HfNi₃ (space group P6₃/mmc) was studied in r²SCAN, where its bulk elastic modulus equals 200 GPa.

K2Mn(CO3)2 (space group R-3m) was studied in r²SCAN+U, where its bulk elastic modulus equals 61 GPa.

Within r²SCAN, Mg₃Ta₂O₈ (space group Cmce) is found to have a bulk elastic modulus of 112 GPa.

Within r²SCAN, Zn₇Al (space group P-6m2) is found to have a bulk elastic modulus of 78 GPa.

Within r²SCAN+rVV10, Ba₂Pd(AsO₄)₂ (space group C2/m) is found to have a bulk elastic modulus of 61 GPa.

YPd (space group Pnma) was studied in r²SCAN, where its bulk elastic modulus equals 90 GPa.

Ca₃PtBi₂ (space group Pnma) was studied in r²SCAN, where its bulk elastic modulus equals 44 GPa.

Within r²SCAN, Nb₂NiGe (space group P2₁/m) is found to have a bulk elastic modulus of 195 GPa.

Within r²SCAN, Y₂GaGe (space group Amm2) is found to have a bulk elastic modulus of 80 GPa.

Within r²SCAN, ussingite (Na₂AlSi₃O₈(OH)) is found to have a bulk elastic modulus of 55 GPa.

Ca₁₂Cu₆In (space group Im-3) was studied in r²SCAN, where its bulk elastic modulus equals 28 GPa.

Sc4O4I3Br (space group Cm) was studied in rVV10, where its bulk elastic modulus equals 38 GPa.

Within r²SCAN, Ba₃AlF₉ (space group Pnma) is found to have a bulk elastic modulus of 55 GPa.

Within r²SCAN+rVV10, Y₄SbPSe₂ (space group P2/m) is found to have a bulk elastic modulus of 80 GPa.

Within r²SCAN, Sc₂Pt₄AlSi (space group Amm2) is found to have a bulk elastic modulus of 176 GPa.

Within r²SCAN+rVV10, C10H10N4O2 (space group C2/c) is found to have a bulk elastic modulus of 13 GPa.